La2Pd4AgSb3 (#115) by r²SCAN -> distance to the convex hull 13 meV/atom, crystal binding energy relative to isolated atoms 4.37 eV atom⁻¹, density of states at the Fermi level 0.33 per eV per atom, band-structure Sommerfeld coefficient γ_band 7.8 mJ/(mol K²), ρ 8.75 g/cm^3, ΔHf (incl. SOC) -0.892 eV atom⁻¹
La3TiIn12 (#123) by r²SCAN -> distance to the convex hull 45 meV/atom, crystal binding energy relative to isolated atoms 3.29 eV atom⁻¹, density of states at the Fermi level 0.51 per eV per atom, band-structure Sommerfeld coefficient γ_band 19.0 mJ/(mol K²), ρ 7.45 g/cm^3
MgAg2Ga6 (P21/c) by r²SCAN -> distance to the convex hull 107 meV/atom, crystal binding energy relative to isolated atoms 2.67 eV atom⁻¹, density of states at the Fermi level 0.32 per eV per atom, band-structure Sommerfeld coefficient γ_band 6.75 mJ/(mol K²), ρ 6.54 g/cm^3
Sc3Co4As4 (#71) by r²SCAN -> distance to the convex hull 103 meV/atom, crystal binding energy relative to isolated atoms 4.66 eV atom⁻¹, density of states at the Fermi level 0.29 per eV per atom, band-structure Sommerfeld coefficient γ_band 7.5 mJ/(mol K²), ρ 6.92 g/cm^3
Sc2NiAg (#123) by r²SCAN -> distance to the convex hull 68 meV/atom, crystal binding energy relative to isolated atoms 4.19 eV atom⁻¹, density of states at the Fermi level 0.74 per eV per atom, band-structure Sommerfeld coefficient γ_band 6.96 mJ/(mol K²), ρ 5.98 g/cm^3
La6Al2O (#225) by r²SCAN -> distance to the convex hull 121 meV/atom, crystal binding energy relative to isolated atoms 4.54 eV atom⁻¹, density of states at the Fermi level 0.82 per eV per atom, band-structure Sommerfeld coefficient γ_band 17.46 mJ/(mol K²), ρ 5.80 g/cm^3
La3Mg11 (Immm) by r²SCAN -> distance to the convex hull 71 meV/atom, crystal binding energy relative to isolated atoms 2.25 eV atom⁻¹, density of states at the Fermi level 0.62 per eV per atom, band-structure Sommerfeld coefficient γ_band 20.6 mJ/(mol K²), ρ 2.97 g/cm^3
Y4IrInGe4 (C2/m) by r²SCAN -> distance to the convex hull 0.0 meV/atom, crystal binding energy relative to isolated atoms 5.08 eV atom⁻¹, density of states at the Fermi level 0.27 per eV per atom, band-structure Sommerfeld coefficient γ_band 6.4 mJ/(mol K²), ρ 7.37 g/cm^3, ΔHf (incl. SOC) -0.924 eV atom⁻¹
BaIr (#194) by r²SCAN -> distance to the convex hull 7 meV/atom, crystal binding energy relative to isolated atoms 4.89 eV atom⁻¹, density of states at the Fermi level 0.42 per eV per atom, band-structure Sommerfeld coefficient γ_band 1.96 mJ/(mol K²), ρ 9.03 g/cm^3, ΔHf (incl. SOC) -0.291 eV atom⁻¹
Bi (elemental bismuth) (#59) by r2SCAN+rVV10 -> distance to the convex hull 36 meV/atom, crystal binding energy relative to isolated atoms 2.51 eV atom⁻¹, density of states at the Fermi level 0.18 per eV per atom, band-structure Sommerfeld coefficient γ_band 0.43 mJ/(mol K²), ρ 9.99 g/cm^3, ΔHf (incl. SOC) 0.043 eV atom⁻¹; vs expt.: Bi (R-3m): cohesive energy 210 kJ/mol (atomization enthalpy at 0 K), Sommerfeld coefficient 0.008 mJ/(mol K²); Bi (phase not stated): density 9.8 g/cm³ (solid phase)
Y4MnGa12 (Im-3m) by r²SCAN -> distance to the convex hull 18 meV/atom, crystal binding energy relative to isolated atoms 3.73 eV atom⁻¹, density of states at the Fermi level 0.26 per eV per atom, band-structure Sommerfeld coefficient γ_band 10.5 mJ/(mol K²), ρ 6.57 g/cm^3
Ca2Pd5As2 (P4/mmm) by r²SCAN -> distance to the convex hull 46 meV/atom, crystal binding energy relative to isolated atoms 4.13 eV atom⁻¹, density of states at the Fermi level 0.34 per eV per atom, band-structure Sommerfeld coefficient γ_band 7.29 mJ/(mol K²), ρ 7.80 g/cm^3